DFT results

r2SCAN meta-GGA gives orthorhombic Mg14TiVO16 (magnesium titanium vanadium oxide) (Pmmm, orthorhombic) a Néel temperature of 135 K, a magnetic transition temperature from mean-field theory (MFT) of 327 K, a Curie–Weiss temperature of -326 K, a spin-wave bandwidth of 87 meV, a max. magnon speed of 35 km s⁻¹ and a lowest magnon propagation speed of 1.3 km s⁻¹. r2SCAN meta-GGA gives Hf3MnFe2 (P4/mmm) a Néel temperature of 723 K, a magnetic transition temperature from mean-field theory (MFT) of 1160 K and a lowest magnon propagation speed of 18 km s⁻¹. r2SCAN meta-GGA predicts that cubic Sr2CuTaO6 (strontium copper tantalum oxide) (Fm-3m, cubic) has a Néel temperature of 255 K, a magnetic transition temperature from mean-field theory (MFT) of 348 K, a Curie–Weiss temperature of -339 K, a spin-wave bandwidth of 104 meV and a max. magnon speed of 71 km s⁻¹. r2SCAN meta-GGA gives rhombohedral RhRuF6 (rhodium ruthenium fluoride) (R-3, rhombohedral) a Néel temperature of 3.4 K, a magnetic transition temperature from mean-field theory (MFT) of 4.6 K, a Curie–Weiss temperature of 1.1 K, a spin-wave bandwidth of 4.4 meV, a max. magnon speed of 1.0 km s⁻¹ and a lowest magnon propagation speed of 0.81 km s⁻¹. In experiments on CrPS4 (C2), the Néel temperature is 36 K. r2SCAN meta-GGA predicts that monoclinic CrPS4 (C2/m, monoclinic) has a Néel temperature of 104 K, a magnetic transition temperature from mean-field theory (MFT) of 248 K, a Curie–Weiss temperature of -271 K, a spin-wave bandwidth of 49 meV and a max. magnon speed of 30 km s⁻¹. r2SCAN meta-GGA predicts that trigonal TaCrGaC (tantalum chromium gallium carbide) (P-3m1, trigonal) has a Néel temperature of 725 K, a magnetic transition temperature from mean-field theory (MFT) of 1220 K and a spin-wave bandwidth of 420 meV. r2SCAN+U gives triclinic Li6V2O7 (lithium vanadium oxide) (P-1, triclinic) a Néel temperature of 21 K, a magnetic transition temperature from mean-field theory (MFT) of 112 K, a Curie–Weiss temperature of -49 K, a spin-wave bandwidth of 55 meV and a max. magnon speed of 16 km s⁻¹. r2SCAN+rVV10 gives tetragonal NbF4 (niobium fluoride) (I4/mmm, tetragonal) a Néel temperature of 131 K, a magnetic transition temperature from mean-field theory (MFT) of 350 K, a Curie–Weiss temperature of -400 K, a spin-wave bandwidth of 186 meV and a max. magnon speed of 75 km s⁻¹. r2SCAN+U gives orthorhombic Na2NiRhF8 (sodium nickel rhodium fluoride) (Cmmm, orthorhombic) a Néel temperature of 11 K, a magnetic transition temperature from mean-field theory (MFT) of 25 K, a Curie–Weiss temperature of 15 K, a spin-wave bandwidth of 18 meV, a max. magnon speed of 1.4 km s⁻¹ and a lowest magnon propagation speed of 0.54 km s⁻¹. r2SCAN+U predicts that monoclinic MnFeSi2O6 (C2/c, monoclinic) has a Néel temperature of 25 K, a magnetic transition temperature from mean-field theory (MFT) of 62 K, a Curie–Weiss temperature of -56 K, a spin-wave bandwidth of 8.0 meV, a max. magnon speed of 2.6 km s⁻¹ and a lowest magnon propagation speed of 0.72 km s⁻¹. r2SCAN meta-GGA gives trigonal PdGeF6 (P-31c, trigonal) a Néel temperature of 9.5 K, a magnetic transition temperature from mean-field theory (MFT) of 13 K, a Curie–Weiss temperature of -11 K, a spin-wave bandwidth of 3.5 meV, a max. magnon speed of 2.1 km s⁻¹ and a lowest magnon propagation speed of 1.0 km s⁻¹. r2SCAN meta-GGA gives tetragonal BiGaRuO6 (bismuth gallium ruthenium oxide) (P42nm, tetragonal) a Néel temperature of 60 K, a magnetic transition temperature from mean-field theory (MFT) of 84 K, a Curie–Weiss temperature of -40 K, a spin-wave bandwidth of 36 meV, a max. magnon speed of 12 km s⁻¹ and a lowest magnon propagation speed of 5.6 km s⁻¹. r2SCAN meta-GGA gives hollandite-type KRu4O8 a Néel temperature of 219 K, a magnetic transition temperature from mean-field theory (MFT) of 446 K, a Curie–Weiss temperature of -565 K, a spin-wave bandwidth of 274 meV and a max. magnon speed of 49 km s⁻¹. r2SCAN+U predicts that orthorhombic MgCoF5 (magnesium cobalt fluoride) (Immm, orthorhombic) has a Néel temperature of 58 K, a magnetic transition temperature from mean-field theory (MFT) of 336 K, a Curie–Weiss temperature of -351 K, a spin-wave bandwidth of 43 meV and a max. magnon speed of 24 km s⁻¹. r2SCAN meta-GGA gives LaTiSe3 (Pnma) a Néel temperature of 48 K, a magnetic transition temperature from mean-field theory (MFT) of 85 K, a Curie–Weiss temperature of -63 K, a spin-wave bandwidth of 50 meV, a max. magnon speed of 22 km s⁻¹ and a lowest magnon propagation speed of 7.2 km s⁻¹. r2SCAN meta-GGA predicts that MoMnSb (F-43m) (remark: The state that began with all its spins parallel has lost its moments, and lies 5.6 meV per spin above this order in r2SCAN, which is far less than parallel spins do in the model. So its spins don't follow the model, and none of these values can be relied on) has a Néel temperature of 36 K, a magnetic transition temperature from mean-field theory (MFT) of 55 K, a Curie–Weiss temperature of -134 K, a spin-wave bandwidth of 64 meV and a max. magnon speed of 32 km s⁻¹. r2SCAN+rVV10 gives monoclinic Tl2OsBr2Cl4 (C2/m, monoclinic) a Néel temperature of 37 K, a magnetic transition temperature from mean-field theory (MFT) of 51 K, a Curie–Weiss temperature of -64 K, a spin-wave bandwidth of 17 meV, a max. magnon speed of 12 km s⁻¹ and a lowest magnon propagation speed of 5.9 km s⁻¹. r2SCAN+rVV10 gives orthorhombic CsGdMgS3 (cesium gadolinium magnesium sulfide) (Cmcm, orthorhombic) a Néel temperature of 4.3 K, a magnetic transition temperature from mean-field theory (MFT) of 11 K, a Curie–Weiss temperature of -11 K, a spin-wave bandwidth of 0.79 meV and a max. magnon speed of 0.40 km s⁻¹. r2SCAN+U predicts that orthorhombic Ca3MnO4 (calcium manganese oxide) (Pmmm, orthorhombic) has a Néel temperature of 20 K, a magnetic transition temperature from mean-field theory (MFT) of 48 K, a Curie–Weiss temperature of -49 K, a spin-wave bandwidth of 5.0 meV, a max. magnon speed of 3.3 km s⁻¹ and a lowest magnon propagation speed of 0.64 km s⁻¹. Experimentally, KNiF3 (Pm-3m) has a Néel temperature of 246 K (perovskite, single crystal) and a Curie-Weiss temperature of -851 K (fit above 650 K). r2SCAN+U predicts that cubic perovskite KNiF3 has a Néel temperature of 192 K, a magnetic transition temperature from mean-field theory (MFT) of 270 K, a Curie–Weiss temperature of -290 K, a spin-wave bandwidth of 69 meV and a max. magnon speed of 24 km s⁻¹. r2SCAN meta-GGA predicts that monoclinic Sc-Ti compound ScTi5 (C2/c, monoclinic) has a Néel temperature of 126 K, a magnetic transition temperature from mean-field theory (MFT) of 167 K, a Curie–Weiss temperature of 72 K and a max. magnon speed of 38 km s⁻¹. r2SCAN+rVV10 gives orthorhombic KGdZnS3 (potassium gadolinium zinc sulfide) (Cmcm, orthorhombic) a Néel temperature of 3.7 K, a magnetic transition temperature from mean-field theory (MFT) of 9.2 K, a Curie–Weiss temperature of -9.1 K, a spin-wave bandwidth of 0.68 meV and a max. magnon speed of 0.35 km s⁻¹. r2SCAN meta-GGA predicts that tetragonal RbCuMnS2 (rubidium copper manganese sulfide) (I-4m2, tetragonal) has a Néel temperature of 238 K, a magnetic transition temperature from mean-field theory (MFT) of 569 K, a Curie–Weiss temperature of -542 K, a spin-wave bandwidth of 64 meV, a max. magnon speed of 26 km s⁻¹ and a lowest magnon propagation speed of 0.70 km s⁻¹. r2SCAN meta-GGA predicts that hexagonal Y-Co-Sn compound YCo3Sn2 (P6/mmm, hexagonal) has a Néel temperature of 448 K, a magnetic transition temperature from mean-field theory (MFT) of 632 K, a Curie–Weiss temperature of 407 K, a spin-wave bandwidth of 406 meV and a max. magnon speed of 37 km s⁻¹.